{"formula": "P4S10", "sg": "R3c, no. 161", "xc": "TASK", "computed excess of the least direct gap over the band gap in TASK [eV]": 0.00}